Formula & Space group & Functional & Result \\
\hline
monoclinic Hf$_{2}$Sc$_{3}$YN$_{6}$ & No. 12 & r2SCAN meta-GGA & nearest-neighbour Sc–N distance 2.21 Å; nearest-neighbour Hf–N distance 2.24 Å; nearest-neighbour Y–N distance 2.35 Å \\
monoclinic Pd$_{6}$Co$_{2}$Fe & No. 12 & r2SCAN meta-GGA & nearest-neighbour Fe–Co distance 2.47 Å; nearest-neighbour Fe–Pd distance 2.52 Å; nearest-neighbour Co–Pd distance 2.60 Å \\
Rb2Cu2SeS & Amm2 & r2SCAN+rVV10 & nearest-neighbour Cu–S distance 2.14 Å; nearest-neighbour Cu–Se distance 2.27 Å; nearest-neighbour Rb–S distance 3.33 Å; nearest-neighbour Rb–Se distance 3.40 Å \\
orthorhombic Sn$_{4}$PtIrSr$_{2}$ & No. 38 & r2SCAN meta-GGA & nearest-neighbour Ir–Sn distance 2.75 Å; nearest-neighbour Pt–Sn distance 2.78 Å; nearest-neighbour Sr–Ir distance 3.22 Å; nearest-neighbour Sr–Pt distance 3.23 Å \\
monoclinic OsTi$_{4}$Hf & No. 12 & r2SCAN meta-GGA & nearest-neighbour Ti–Os distance 2.54 Å; nearest-neighbour Hf–Os distance 2.78 Å \\
trigonal GaFeCu$_{2}$O$_{4}$ & No. 164 & r2SCAN+U & nearest-neighbour Cu–O distance 1.83 Å; nearest-neighbour Ga–O distance 2.00 Å; nearest-neighbour Fe–O distance 2.02 Å \\
triclinic C$_{12}$H$_{26}$Br$_{2}$CaN$_{6}$O$_{8}$ & No. 2 & r2SCAN+rVV10 & nearest-neighbour O–H distance 0.98 Å; nearest-neighbour N–H distance 1.02 Å; nearest-neighbour C–H distance 1.07 Å; nearest-neighbour C–O distance 1.25 Å; nearest-neighbour C–N distance 1.32 Å; shortest C–C distance 1.37 Å \\
monoclinic YNdBr$_{3}$ & No. 12 & r2SCAN+rVV10 & nearest-neighbour Y–Br distance 2.90 Å; nearest-neighbour Nd–Br distance 2.92 Å \\
Co6NiPt5 & Immm & r2SCAN meta-GGA & nearest-neighbour Co–Pt distance 2.56 Å; nearest-neighbour Ni–Pt distance 2.57 Å; nearest-neighbour Co–Ni distance 2.60 Å \\
orthorhombic VTbB$_{4}$ & No. 55 & r2SCAN meta-GGA & shortest B–B distance 1.76 Å; nearest-neighbour V–B distance 2.29 Å; nearest-neighbour Tb–B distance 2.63 Å \\
orthorhombic Tl$_{5}$Dy$_{3}$ & No. 63 & r2SCAN meta-GGA & nearest-neighbour Dy–Tl distance 3.08 Å; shortest Tl–Tl distance 3.12 Å \\
orthorhombic Au$_{3}$CaBa & No. 63 & r2SCAN meta-GGA & shortest Au–Au distance 2.80 Å; nearest-neighbour Ca–Au distance 3.03 Å; nearest-neighbour Ba–Au distance 3.39 Å \\
tetragonal GdFrSe$_{4}$ & No. 125 & r2SCAN+rVV10 & shortest Se–Se distance 2.40 Å; nearest-neighbour Gd–Se distance 3.00 Å; nearest-neighbour Fr–Se distance 3.75 Å \\
tetragonal TcLaSiN & No. 129 & r2SCAN meta-GGA & nearest-neighbour Si–N distance 1.77 Å; nearest-neighbour Tc–Si distance 2.43 Å; nearest-neighbour La–N distance 2.45 Å \\
orthorhombic ordered Ba$_{0.5}$Sr$_{0.5}$La$_{2}$O$_{4}$ & No. 26 & r2SCAN meta-GGA & nearest-neighbour La–O distance 2.32 Å; nearest-neighbour Sr–O distance 2.56 Å; nearest-neighbour Ba–O distance 2.81 Å \\
Rh2AuZn3 & Cmmm & r2SCAN meta-GGA & nearest-neighbour Rh–Zn distance 2.58 Å; nearest-neighbour Au–Zn distance 2.63 Å \\
monoclinic SiS$_{2}$ & No. 14 & r2SCAN+rVV10 & nearest-neighbour Si–S distance 2.13 Å \\
monoclinic MnCaTlCl$_{5}$ & No. 15 & r2SCAN+U+rVV10 & nearest-neighbour Mn–Cl distance 2.37 Å; nearest-neighbour Ca–Cl distance 2.63 Å; nearest-neighbour Tl–Cl distance 3.04 Å \\
monoclinic Ga$_{2}$SrSiO$_{6}$ & No. 15 & r2SCAN meta-GGA & nearest-neighbour Si–O distance 1.61 Å; nearest-neighbour Ga–O distance 1.83 Å; nearest-neighbour Sr–O distance 2.46 Å \\
rhombohedral ReCuBa$_{2}$O$_{6}$ & No. 166 & r2SCAN meta-GGA & nearest-neighbour Re–O distance 1.89 Å; nearest-neighbour Cu–O distance 1.94 Å; nearest-neighbour Ba–O distance 2.79 Å \\
orthorhombic ReLa$_{3}$O$_{8}$ & No. 63 & r2SCAN meta-GGA & nearest-neighbour Re–O distance 1.82 Å; nearest-neighbour La–O distance 2.33 Å \\
BaTiNiAs2 & I-4m2 & r2SCAN meta-GGA & nearest-neighbour Ni–As distance 2.47 Å; nearest-neighbour Ti–As distance 2.47 Å; nearest-neighbour Ba–As distance 3.44 Å \\
monoclinic C$_{10}$H$_{2}$F$_{6}$ & No. 14 & r2SCAN+rVV10 & nearest-neighbour C–H distance 1.08 Å; nearest-neighbour C–F distance 1.33 Å; shortest C–C distance 1.36 Å \\
orthorhombic Ag$_{3}$CuCa$_{2}$ & No. 69 & r2SCAN meta-GGA & nearest-neighbour Cu–Ag distance 2.56 Å; nearest-neighbour Ca–Ag distance 3.19 Å \\